Calculated properties

Task: estimate the r²SCAN+rVV10 result for Pt2TiS6 (P-3m1, no. 164).
Answer: D_calc 6.05 g/cm3, energy above the convex hull of competing phases 7 meV/atom and cohesive energy 4.75 eV atom⁻¹

Task: estimate the PBE result for Cs2SnI6 (Fm-3m, no. 225).
Answer: D_calc 4.36 g/cm3, energy above the convex hull of competing phases -12 meV/atom and cohesive energy 2.31 eV atom⁻¹